Sn4As7N (space group R3, rhombohedral) / PET-OMat-S (machine-learned potential) / ΔHf: 0.1 eV per atom
MgPt6Sb (space group Fm-3m) / r2SCAN / ΔHf: -0.4 eV per atom
Sr-Au-Cd compound Sr2AuCd3 (space group Imm2, orthorhombic) / r2SCAN / ΔHf: -0.5 eV per atom
sodium yttrium chromium sulfide (Na3YCr2S6) (space group C2/m, monoclinic) / r2SCAN / ΔHf: -1.5 eV per atom
Sr-La compound Sr8La (space group I4/mmm, tetragonal) / r2SCAN / ΔHf: 0.1 eV per atom
Ag2MgSiSe4 (space group I-4, tetragonal) / r2SCAN+rVV10 / ΔHf: -0.6 eV per atom
NbW3Mo6 (space group P21/m) / r2SCAN / ΔHf: 0.0 eV per atom
Zr2Ta3Hg2C4 (space group P-3m1) / r2SCAN / ΔHf: -0.7 eV per atom
Zr-Ga compound ZrGa2 (space group Imma, orthorhombic), spin polarisation off / r2SCAN / ΔHf: -0.6 eV per atom
scandium monoxide (space group Pmmn, orthorhombic) / r2SCAN / ΔHf: -3.1 eV per atom
Sc-Pd-Al compound ScPd2Al (space group P63/mmc, hexagonal) / r2SCAN / ΔHf: -0.9 eV per atom
lanthanum niobium oxide (LaNb4O6) (space group P4/mmm, tetragonal) / r2SCAN / ΔHf: -2.6 eV per atom
CuAgHgGeSe3Te (space group P1) / optPBE-vdW / ΔHf: -0.2 eV per atom
sodium zinc zirconium fluoride (NaZnZr2F11) (space group C2/m, monoclinic) / r2SCAN / ΔHf: -3.6 eV per atom
V-Au-Ag compound VAu2Ag6 (space group C2/m, monoclinic) / r2SCAN (remark: not the ground state) / ΔHf: 0.0 eV per atom
Dy-Cd compound DyCd2 (space group P6/mmm, hexagonal) / r2SCAN / ΔHf: -0.4 eV per atom
Nb-Cr-Fe compound Nb2CrFe (space group Fm-3m, cubic) / r2SCAN / ΔHf: 0.1 eV per atom
tantalum nickel arsenide (Ta6NiAs2) (space group P-62m, hexagonal) / SevenNet-l3i5 (machine-learned potential) / ΔHf: -0.4 eV per atom
HfSeTe (space group P21/m, monoclinic) / optB88-vdW (remark: doubtful: it includes the strain energy of another functional's geometry) / ΔHf: -1.1 eV per atom
Al3BSb4 (space group R3m, rhombohedral) / rev-vdW-DF2 (remark: doubtful: it includes the strain energy of another functional's geometry) / ΔHf: 0.1 eV per atom
barium molybdenum telluride (BaMo3Te3) (space group P63/m, hexagonal) / r2SCAN+rVV10 / ΔHf: -0.7 eV per atom
Cr-Ag compound CrAg8 (space group I4/mmm, tetragonal) / AM05 (remark: doubtful: it includes the strain energy of another functional's geometry) / ΔHf: 0.2 eV per atom
titanium vanadium aluminum carbide (Ti5VAl2C4) (space group P3m1, trigonal) / HSE06 / ΔHf: -0.9 eV per atom
Ni-Cu-In compound Ni2CuIn3 (space group P-3m1, trigonal) / r2SCAN / ΔHf: -0.1 eV per atom